Simulation summary

r2SCAN meta-GGA predicts that Ge7C (Amm2) has a conventional cell volume (16 atoms) of 319.8 Å³ and a volume per atom of 19.99 Å³.

GGA-PBEsol predicts that A-type La2O3 has a conventional cell volume of 79.69 Å³ and a number of formula units Z of 1.

optB86b-vdW predicts that La3Sb5Te12 (R3m) has a conventional cell volume (hexagonal axes) of 2075 Å³, a number of atoms in the cell of 60 and a volume per atom of 34.58 Å³.

GGA-PBEsol predicts that TiZrBa2O6 (P4/mmm) has a conventional cell volume of 136.6 Å³ and a number of formula units Z of 1.

r²SCAN+rVV10 gives Pb4SSe3 (Pmm2) a conventional cell volume of 227.4 Å³ and a number of formula units Z of 1.

GGA-PBEsol gives CuAuSb2 (P-3m1) a conventional cell volume of 83.80 Å³, a number of formula units Z of 1 and a volume per atom of 20.95 Å³.

PET-OMAD-S+D3(BJ) (machine-learned potential) gives SnSiO4 (I4_1/a) a conventional cell volume (24 atoms) of 230.5 Å³ and a volume per atom of 9.603 Å³.

r²SCAN+rVV10 predicts that WBi4Ca4O13 (P4/m) has a conventional cell volume of 406.6 Å³ and a number of atoms in the cell of 22.

PET-OMat-S+D3(BJ) (machine-learned potential) predicts that AlGa2BN4 (P-42m) has a conventional cell volume of 77.11 Å³ and a number of formula units Z of 1.

r²SCAN+rVV10 predicts that Fr5HBr4 (I4/mmm) has a conventional cell volume (20 atoms) of 956.0 Å³ and a volume per atom of 47.80 Å³.

r²SCAN+rVV10 gives MoCa3O6 (R-3) a conventional cell volume (hexagonal axes) of 819.0 Å³, a number of atoms in the cell of 60 and a volume per atom of 13.65 Å³.

DFT-LDA gives Sn2Zn2LaBa (P-3m1) a conventional cell volume of 161.4 Å³ and a number of formula units Z of 1.

r2SCAN meta-GGA gives GaInSe3 (P6_3/mmc) a conventional cell volume (Z = 2) of 248.8 Å³ and a volume per atom of 24.88 Å³.

r²SCANh predicts that Na3SbTe3 (P213) has a conventional cell volume of 896.8 Å³ and a number of atoms in the cell of 28.

r2SCAN meta-GGA predicts that La2Pd3Cu14 (R-3m) has a conventional cell volume (hexagonal axes) of 843.6 Å³, a number of atoms in the cell of 57 and a volume per atom of 14.80 Å³.

r2SCAN meta-GGA gives Tl3AsO4 (I-43m) a conventional cell volume of 311.5 Å³ and a number of atoms in the cell of 16.

r²SCAN+rVV10 gives YbCs2I2Br2 (Cmmm) a conventional cell volume of 590.2 Å³, a number of formula units Z of 2 and a volume per atom of 42.16 Å³.

MACE-MPA-0 (machine-learned potential) gives NbTaSe8I (I422) a conventional cell volume of 1265 Å³ and a number of formula units Z of 4.

GGA-PBE predicts that Pt2CsS3 (R-3m) has a conventional cell volume (hexagonal axes) of 966.6 Å³, a number of formula units Z of 6 and a volume per atom of 26.85 Å³.

optB88-vdW gives ZrPb2GeN4 (Cm) a conventional cell volume (16 atoms) of 274.8 Å³.

GGA-PBEsol predicts that CuMoV2 (P4/mmm) has a conventional cell volume of 52.62 Å³ and a number of formula units Z of 1.

r²SCAN+rVV10 predicts that HfNiS3 (R-3m) has a conventional cell volume (hexagonal axes) of 1184 Å³ and a number of formula units Z of 12.

r2SCAN meta-GGA predicts that Al2CoLaZn (P4/mmm) has a conventional cell volume (Z = 1) of 94.89 Å³.

r²SCAN+rVV10 predicts that Nb3K2Cl9 (C2/m) has a conventional cell volume (Z = 4) of 1390 Å³.